Within GGA-PBEsol, Ag2Cu3Pt (space group P2/m) is found to have a lowest q = 0 optical phonon frequency ν_opt (minus sign if imaginary) of 56.62 1/cm.